barium copper nickel fluoride BaCuNiF7 (C2, monoclinic)
functional: r2SCAN+U
electron effective mass along the b axis: 7.8 m0
electron effective mass along the c axis: 9.7 m0

double perovskite LiLa2TaO6
functional: r2SCAN
electron effective mass along the b axis: 1.6 m0
me* at 9° from the ab-plane normal: 3.6 m0
effective mass of electrons at an angle of 9° to the crystallographic a axis: 7.4 m0

rubidium ytterbium iodide RbYbI3 (Pnma, orthorhombic)
functional: r2SCAN+rVV10
electron effective mass along the b axis: 0.29 m0
effective electron mass in the a direction: 0.80 m0
electron effective mass along the c axis: 2.7 m0

K3WBr2Cl6 (C2/m, monoclinic)
functional: r2SCAN+U+rVV10
electron mass 2° off the c-axis: 8.2 m0
electron effective mass along the b axis: 8.8 m0
electron effective mass at 2° from the normal to the bc plane: 45 m0

C5H6N10O (P-1, triclinic)
functional: r2SCAN+rVV10
conduction-band effective mass at 2° to the b direction: 5.3 m0
me* at 19° from [10−1]: 31 m0

potassium mercury titanium oxide K2HgTiO4 (C2, monoclinic)
functional: r2SCAN
me* at 5° from the ab-plane normal: 0.81 m0
effective mass of electrons at an angle of 5° to the crystallographic a axis: 1.2 m0
electron effective mass along the b axis: 1.3 m0

CaAl2SiO6 (P1, triclinic)
functional: r2SCAN
electron mass 10° off the c-axis: 0.43 m0
conduction-band effective mass at 9° to the b direction: 0.47 m0
electron effective mass at 13° from the normal to the bc plane: 0.49 m0

sodium silver tin fluoride NaAg2SnF8 (P2/m, monoclinic)
functional: r2SCAN+rVV10
electron effective mass along the b axis: 34 m0

lithium bismuth sulfide Li5BiS4 (Immm, orthorhombic)
functional: r2SCAN
effective electron mass in the a direction: 0.24 m0
electron effective mass along the b axis: 0.99 m0
electron effective mass along the c axis: 1.4 m0

K3CaHP2O8 (C2/m, monoclinic)
functional: r2SCAN
me* at 29° from the ab-plane normal: 0.50 m0
electron effective mass along the b axis: 0.54 m0
effective mass of electrons at an angle of 29° to the crystallographic a axis: 0.54 m0

C21H16OS (P-1, triclinic)
functional: r2SCAN+rVV10
me* at 7° from [10−1]: 2.4 m0
me* at 10° from [111]: 5.6 m0
conduction-band effective mass at 5° to the b direction: 38 m0

C10H6O4N4 (Fmmm, orthorhombic)
functional: r2SCAN+rVV10
electron effective mass along the c axis: 0.66 m0
electron effective mass along the b axis: 5.6 m0
effective electron mass in the a direction: 8.0 m0

AgS3Br (P-1, triclinic)
functional: r2SCAN+rVV10
me* at 19° from [110]: 0.55 m0
me* at 20° from [1−10]: 0.77 m0

cesium cerium oxide Cs2Ce2O5 (C2/m, monoclinic)
functional: r2SCAN
electron effective mass along the b axis: 11 m0

palladium scandium oxide PdSc3O6 (R-3, rhombohedral)
functional: r2SCAN
ab-plane effective electron mass: 11 m0
electron effective mass along the c axis: 15 m0

Rb2CaPu3O12 (C2)
functional: r2SCAN
electron effective mass along the b axis: 6.0 m0
me* at 21° from the ab-plane normal: 37 m0

rubidium thallium gallium bromide RbTlGa2Br8 (R-3, rhombohedral)
functional: r2SCAN+rVV10
ab-plane effective electron mass: 0.45 m0
electron effective mass along the c axis: 0.70 m0

Ba2H3F (Pmc2_1, orthorhombic)
functional: r2SCAN
effective electron mass in the a direction: 0.86 m0
electron effective mass along the c axis: 0.92 m0
electron effective mass along the b axis: 1.4 m0

sodium gallium phosphide NaGaP (C2/m, monoclinic)
functional: r2SCAN
electron effective mass along the b axis: 0.15 m0
effective mass of electrons at an angle of 2° to the crystallographic a axis: 0.22 m0
me* at 2° from the ab-plane normal: 0.50 m0

UH2Te (Pmmn, orthorhombic)
functional: r2SCAN
electron effective mass along the b axis: 3.4 m0
effective electron mass in the a direction: 6.9 m0
electron effective mass along the c axis: 12 m0

AgPb2BrCl4 (C2/m, monoclinic)
functional: r2SCAN+rVV10
electron effective mass along the b axis: 0.41 m0
electron mass 7° off the c-axis: 0.54 m0
electron effective mass at 7° from the normal to the bc plane: 0.88 m0

silver bismuth aluminum sulfide Ag2BiAlS4 (Pmn2_1, orthorhombic)
functional: r2SCAN
electron effective mass along the c axis: 0.36 m0
effective electron mass in the a direction: 0.64 m0
electron effective mass along the b axis: 1.1 m0

yttrium niobium oxide Y3NbO7 (C222_1, orthorhombic)
functional: r2SCAN
electron effective mass along the c axis: 0.81 m0
electron effective mass along the b axis: 2.4 m0
effective electron mass in the a direction: 3.7 m0

Na2BeTe2 (Ibam)
functional: r2SCAN+rVV10
effective electron mass in the a direction: 0.56 m0
electron effective mass along the c axis: 0.70 m0
electron effective mass along the b axis: 0.84 m0

sodium barium chromium chloride NaBaCrCl6 (P312, trigonal)
functional: r2SCAN+U+rVV10
ab-plane effective electron mass: 16 m0
electron effective mass along the c axis: 8.2 m0

C13H10N2O (P21)
functional: r2SCAN+rVV10
effective mass of electrons at an angle of 18° to the crystallographic a axis: 2.8 m0
me* at 18° from the ab-plane normal: 4.3 m0
electron effective mass along the b axis: 4.8 m0

potassium manganese niobium chloride K2MnNb6Cl18 (R-3, rhombohedral)
functional: r2SCAN+U
ab-plane effective electron mass: 23 m0
electron effective mass along the c axis: 18 m0

cadmium zinc gallium sulfide CdZnGa4S8 (P-4, tetragonal)
functional: r2SCAN
ab-plane effective electron mass: 0.24 m0
electron effective mass along the c axis: 0.28 m0

C4H10ClN (Pnma, orthorhombic)
functional: r2SCAN+rVV10
electron effective mass along the b axis: 1.0 m0
effective electron mass in the a direction: 1.1 m0
electron effective mass along the c axis: 1.1 m0

C8H4F4N2O4 (C2/c)
functional: r2SCAN+rVV10
me* at 7° from the ab-plane normal: 5.3 m0
effective mass of electrons at an angle of 7° to the crystallographic a axis: 10 m0
electron effective mass along the b axis: 12 m0

beta-RbNdMo2O8
functional: r2SCAN
effective electron mass in the a direction: 2.0 m0
electron effective mass along the c axis: 2.2 m0
electron effective mass along the b axis: 32 m0

cadmium zinc palladium fluoride CdZnPdF6 (P-31c, trigonal)
functional: r2SCAN
ab-plane effective electron mass: 21 m0